First-principles data

Q: What does DFT-r2SCAN give for Y$_2$MgAl$_2$ (Cmmm)?
A: The cell volume V (10 atoms) is 240.3 Å³.

Task: estimate the DFT-PBE result for ruthenium aluminide (P-6m2).
Answer: cell volume V 28.24 Å³ and number of atoms in the cell 2

Task: estimate the HSEsol result for MgZnBe$_4$N$_4$ (P-3m1).
Answer: cell volume V (10 atoms) 74.60 Å³ and volume per atom 7.460 Å³

Q: What does DFT-HSE06 give for NaNO2 (Imm2)?
A: The cell volume V (Z = 2) is 107.9 Å³.